r2SCAN gives the (10-11) surface of Rh (space group P63/mmc) (ending in Rh over Rh and Rh) a work function Φ of 4.98 eV. Experiment gives Rh (Fm-3m) a work function of 4.98 eV (thermionic). r2SCAN predicts that the (100) surface of Ir1 Mg1 P1 (space group No. 62) (film 6.4 angstroms in thickness) has a work function Φ of 4.37 eV. r2SCAN gives the (100) surface of Fe1 Hf1 P1 (space group No. 62) (top layer Fe, then P) a work function Φ of 4.09 eV. LDA gives the (110) surface of Mo1 Nb1 Ti1 Zn1 (space group No. 99) (film 9.2 angstroms in thickness) a work function Φ of 4.28 eV. r2SCAN predicts that the (110) surface of CoScCrO4 (space group P4122) has a work function Φ of 4.10 eV. r2SCAN gives the (112̄0) surface of Mn3 Si1 W2 (space group No. 194) a work function Φ of 4.05 eV. r2SCAN predicts that the (100) surface of β-NbPt₃ has a work function Φ of 5.16 eV. HSE06 predicts that the (110) surface of Ag1 Al1 Ca1 Y1 (space group No. 216) (film 10.2 angstroms in thickness) has a work function Φ of 3.25 eV. r2SCAN predicts that the (100) surface of C4 Mn1 Sc3 (space group No. 71) has a work function Φ of 3.58 eV. r²SCAN+rVV10 predicts that the (113) surface of TaAl5 (space group P4/nmm) has a work function Φ of 4.29 eV. r2SCAN gives the (101) surface of Au5 Ba5 Sr1 (space group No. 12) (top layer Au5 Ba5 Sr1, then Au5 Ba5 Sr1) a work function Φ of 2.41 eV. r2SCAN predicts that the (001) surface of Mo6 S4 Se4 Sr1 (space group No. 1) (top layer a half layer of Sr, then Se and MoS) has a work function Φ of 3.99 eV. r2SCAN predicts that the (001) surface of Ba2 Ir1 O4 (space group No. 142) (top layer O, then Ba) has a work function Φ of 1.91 eV. r2SCAN predicts that the (100) surface of L12 Mg₃In (space group No. 221) (top layer 2 Mg, then MgIn) has a work function Φ of 3.83 eV. r2SCAN predicts that the (100) surface of Au1 Pd1 Se4 (space group No. 10) (top layer Se, then Se and PdAu) has a work function Φ of 5.57 eV. r2SCAN gives the (100) surface of Mn5 Ta4 V1 (space group No. 123) (top layer 5 Mn, then Ta₄V) a work function Φ of 3.60 eV. r2SCAN predicts that the (101̄0) surface of Ga1 Ru3 Ti2 (space group No. 164) (film 7.4 angstroms in thickness) has a work function Φ of 4.08 eV. r2SCAN predicts that the (213̄1) surface of La1 Pd5 (space group No. 191) has a work function Φ of 4.27 eV. BEEF-vdW predicts that the (010) surface of Al1 Rh5 (space group No. 65) (film 11.4 angstroms in thickness) has a work function Φ of 5.07 eV. r2SCAN gives the (001) surface of In5 Ir1 Yb1 (space group No. 123) (top layer a half layer of Ir, then 2 In) a work function Φ of 4.53 eV. r2SCAN predicts that the (010) surface of Al3 Hf1 Ni1 Rh2 Zr2 (space group No. 38) (film 6.1 angstroms in thickness) has a work function Φ of 3.64 eV. r2SCAN predicts that the (041) surface of VCr2C (space group Cmcm) (no spin) has a work function Φ of 4.28 eV. r²SCAN+SOC gives the (100) surface of In4SbTe3 (space group I4/mmm) (6.1 Å film) a work function Φ of 4.52 eV. r2SCAN gives the (010) surface of Au2 Ba8 Ni1 Pd1 (space group No. 10) (top layer Ba₂Pd, then Ba₂Au) a work function Φ of 2.30 eV.